Simulation summary

Within r2SCAN + SOC, barium orthogermanate (space group No. 62) is found to have a valence spin splitting of 0.00 meV, a valence spin splitting coefficient α of 0.00 eV Å, a conduction spin splitting of 0.00 meV and a conduction spin splitting coefficient α of 0.00 eV Å.
C17H17N3Zn (space group No. 15) was studied in r2SCAN+rVV10, where its mean electron mass equals 6.60 electron masses.
Within r²SCAN, rhombohedral nickel(II) sulfide is found to have a reflectance (450 nm) of 52 %, a reflectance (550 nm) of 54 %, a reflectance (633 nm) of 58 % and a reflectance (650 nm) of 59 %.
Within r²SCAN, Cs4GeO4 (space group No. 2) is found to have a mean electron mass of 0.61 electron masses.
Mg3BN3 (space group P4/mmm) was studied in r²SCAN, where its field gradient Vzz (B) equals -3.74 ×10²¹ V/m², its field gradient's asymmetry (B) equals 0.00, its quadrupole coupling size (B) equals 3.67 MHz and its highest NQR line (B) equals 1.84 MHz.
Within HSE06 + SOC, hole-type charge carriers in LaMgGa (space group No. 189) is found to have a Seebeck coefficient at 300 K (doping 1e+18 per cm³) of -14 μV/K, a Seebeck coefficient at 300 K (doping 1e+19 per cm³) of -13 μV/K, a Seebeck coefficient at 300 K (doping 1e+20 per cm³) of 3 μV/K and a Seebeck coefficient at 300 K (doping 1e+21 per cm³) of 41 μV/K.
SrSeF6 (space group R-3m) was studied in r²SCAN, where its energy above hull equals 93 meV/atom, its cohesive energy equals 3.82 eV/atom and its density equals 4.32 g/cm³.
In the lab, Ge (Fd-3m) shows a surface energy of 1.06 J/m² ({111} implied). A (12-32)-oriented surface of R8 germanium (space group No. 148) was studied in r²SCAN, where its surface energy equals 0.8 J/m².
Ta3MoO6 (space group No. 146) was studied in PBEsol, where its lowest optical phonon at the zone centre (negative if imaginary) equals 87.50 cm⁻¹.
Within r²SCAN, Sr3Gd4O9 (space group No. 146) is found to have a mean on site force constant (Sr) of 110 N/m, a mean on site force constant (Gd) of 244 N/m and a mean on site force constant (O) of 128 N/m.
Within HSE06, WAu3 (space group No. 47) is found to have a volume of 17 Å³ per atom.
Ag5CuSe4 (space group No. 71) was studied in r²SCAN, where its width of hyperbolic range equals 0.48 eV and its mean interband ε2 from 800 to 2500 nm equals 7.3.
Within r²SCAN, La2PtSi3 (space group No. 69) is found to have an elastic constant (C11) of 222 GPa, an elastic constant (C12) of 51.9 GPa, an elastic constant (C13) of 69.4 GPa, an elastic constant (C22) of 150 GPa, an elastic constant (C23) of 48.1 GPa and an elastic constant (C33) of 223 GPa.
Fe13Si3 (space group Amm2) was studied in r²SCAN, where its plasma frequency equals 3.48 eV, its rms Fermi velocity equals 3.48 ×10⁵ m/s, its resistivity times mean free path equals 18.2 ×10⁻¹⁶ Ω m², its lowest plasma frequency equals 3.37 eV, its highest plasma frequency equals 3.55 eV and its resistivity times mean free path along best axis equals 17.9 ×10⁻¹⁶ Ω m².
A (001)-oriented surface of scheelite-type gadolinium vanadate was studied in r²SCAN, where its surface ionization energy equals 7.5 eV.
VWFe (space group No. 129) was studied in r²SCAN, where its field gradient Vzz (V) equals 0.55 ×10²¹ V/m², its field gradient's asymmetry (V) equals 0.00, its quadrupole coupling size (V) equals 0.693 MHz, its highest NQR line (V) equals 0.149 MHz, its field gradient Vzz (W) equals 2.81 ×10²¹ V/m² and its field gradient's asymmetry (W) equals 0.00.
Li4CaLa2Al2N6 (space group No. 12) was studied in HSE06, where its theoretical least direct gap equals 3.08 eV and its density equals 4.22 g/cm³.
La4Ni2InGe4 (space group No. 12) was studied in r²SCAN, where its elastic constant (C46) equals 1.8 GPa.
Within r²SCAN, Mg5Ag2Ga (space group No. 55) is found to have a nearest neighbours (Mg–Ga) of 2.77 Å and a nearest neighbours (Mg–Ag) of 2.84 Å.
Within r²SCAN, a neutral Cu vacancy (next to 9 Cu and 3 Rh) in RhCu5 (space group R32) (24-atom cell) is found to have a density of states within about 0.4 eV of the Fermi level of 0.522 states/eV per atom.
LiAlGeTe4 (space group No. 82) was studied in r²SCAN, where its shear modulus equals 11 GPa and its Young's modulus equals 28 GPa.
Within r²SCAN, Er5Au2Sb (space group I4/mcm) is found to have an absorption of a small sphere in water (400 to 700 nm) of 24 μm²/μm³ and an absorption of a small sphere in water (700 to 1350 nm) of 6.0 μm²/μm³.
Within HSE06, AgF2H (space group R-3m) (-1% biaxial strain in the (0001) plane) is found to have a theoretical smallest direct gap of 3.510 eV.
arsenopyrite-type RhP2 (space group P21/c) was studied in r2SCAN + SOC (remark: The undoped crystal's own electrons and holes change the coefficient by 10 μV/K or more up to 10¹⁹ per cm³ at 600 K and up to 10¹⁹ at 900 K, and the second set's often at heavier doping and lower temperature too. Those values hang on the gap, and on giving electrons and holes the same relaxation time. r2SCAN usually makes a gap too narrow. HSE06 gives these bands a gap of 0.81 eV), where its undoped conductivity over relaxation time (third, 300 K) equals 0.00050 ×10¹⁸ per Ω m s, its undoped conductivity over relaxation time (third, 600 K) equals 0.13 ×10¹⁸ per Ω m s and its undoped conductivity over relaxation time (third, 900 K) equals 1.1 ×10¹⁸ per Ω m s.